Computed values

| formula | space group | theory | remark | result |
|---|---|---|---|---|
| ordered FrInI1.5Br0.5 | Pm | GGA-PBEsol | - | mean clamped-ion dielectric constant 4.296; direction-averaged n(0) 2.073 |
| Mg3WN4 | Pmn21 | r²SCAN shifted to the HSE06 gap | - | index of refraction along a at a wavelength of 589 nm 2.25; RI at 589 nm (along b) 2.24; nc(589 nm) 2.28 |
| Si31Y4.5La1.9O45.1N17.6 glass | - | r²SCAN | a learned potential made the glass | formation energy per atom -2.443 eV atom⁻¹ |
| ScHfGa6 | P4/mmm | r²SCAN | - | incompressibility 94 GPa |